LaRhGe (P2_1/c)
functional: DFT (r2SCAN)
energy above the convex hull: 0.0 meV/atom
cohesive energy (E_coh): 5.40 eV per atom
density of states at the Fermi energy: 0.27 per eV per atom
unenhanced Sommerfeld coefficient γ: 1.92 mJ/(mol K²)
mass per unit volume: 7.95 g/cc